Computed values

1. Ca3AgAl3Sn2 [P-62m, no. 189]: r2SCAN Sn 5p orbital occupancy per atom 3.6, barycentre of the filled part of the Sn 5p band referenced to the Fermi energy -2.31 eV
2. SrNiRhSi2 [I-4m2]: r2SCAN Ni 3d orbital occupancy per atom 8.9, barycentre of the filled part of the Ni 3d band referenced to the Fermi energy -2.38 eV, Rh 4d orbital occupancy per atom 8.5, barycentre of the filled part of the Rh 4d band referenced to the Fermi energy -3.40 eV, Si 3p orbital occupancy per atom 3.1, barycentre of the filled part of the Si 3p band referenced to the Fermi energy -3.37 eV
3. La5Sn2Ge [Pbam, no. 55]: r2SCAN Sn 5p orbital occupancy per atom 3.1, barycentre of the filled part of the Sn 5p band referenced to the Fermi energy -1.47 eV, Ge 4s orbital occupancy per atom 1.3, barycentre of the filled part of the Ge 4s band referenced to the Fermi energy -7.87 eV, Ge 4p orbital occupancy per atom 2.9, barycentre of the filled part of the Ge 4p band referenced to the Fermi energy -1.70 eV
4. Sc2VRh5B2 [P4/mbm]: r2SCAN Sc 3d orbital occupancy per atom 1.7, barycentre of the filled part of the Sc 3d band referenced to the Fermi energy -2.99 eV, V 3d orbital occupancy per atom 3.7, barycentre of the filled part of the V 3d band referenced to the Fermi energy -2.29 eV, Rh 4d orbital occupancy per atom 8.2, barycentre of the filled part of the Rh 4d band referenced to the Fermi energy -3.50 eV
5. Fe2Rh4ZnAl [P4/mmm, no. 123]: r2SCAN Fe 3d orbital occupancy per atom 6.4, barycentre of the filled part of the Fe 3d band referenced to the Fermi energy -3.92 eV, Rh 4d orbital occupancy per atom 8.5, barycentre of the filled part of the Rh 4d band referenced to the Fermi energy -2.89 eV, Zn 3d orbital occupancy per atom 10, barycentre of the filled part of the Zn 3d band referenced to the Fermi energy -7.12 eV
6. Ga4BiAs3 [Amm2]: r²SCAN+rVV10 Ga 4s orbital occupancy per atom 1.1, barycentre of the filled part of the Ga 4s band referenced to the Fermi energy -7.45 eV, Ga 4p orbital occupancy per atom 1.9, Bi 6s orbital occupancy per atom 1.5, barycentre of the filled part of the Bi 6s band referenced to the Fermi energy -11.34 eV, Bi 6p orbital occupancy per atom 3.3
7. LuGe2 [Cmcm]: r2SCAN Lu 5d orbital occupancy per atom 2.3, barycentre of the filled part of the Lu 5d band referenced to the Fermi energy -2.79 eV, Lu 4f orbital occupancy per atom 14, barycentre of the filled part of the Lu 4f band referenced to the Fermi energy -4.63 eV, Ge 4s orbital occupancy per atom 1.4, barycentre of the filled part of the Ge 4s band referenced to the Fermi energy -8.26 eV
8. LaZnFeTiO6 [Pc, no. 7]: r²SCAN+U La 5d orbital occupancy per atom 1.2, occupied La 5d band centre relative to the VBM -2.99 eV, La 4f orbital occupancy per atom 0.2, occupied La 4f band centre relative to the VBM -1.95 eV, Zn 3d orbital occupancy per atom 9.9, occupied Zn 3d band centre relative to the VBM -4.84 eV
9. Cs2RuO2F4 [C2/m]: r2SCAN F 2p orbital occupancy per atom 5.6, occupied F 2p band centre relative to the VBM -3.25 eV
10. LaMoN3 [C2/c]: r2SCAN N 2p orbital occupancy per atom 3.9, occupied N 2p band centre relative to the VBM -1.93 eV
11. Ra2LaMoO6 [C2/m]: r²SCAN+U O 2p orbital occupancy per atom 5.0, occupied O 2p band centre relative to the VBM -3.20 eV
12. LaRuRhAs2 [I-4m2, no. 119]: r2SCAN La 5d orbital occupancy per atom 2.1, barycentre of the filled part of the La 5d band referenced to the Fermi energy -2.85 eV, La 4f orbital occupancy per atom 0.2, barycentre of the filled part of the La 4f band referenced to the Fermi energy -1.84 eV, Ru 4d orbital occupancy per atom 7.3, barycentre of the filled part of the Ru 4d band referenced to the Fermi energy -2.79 eV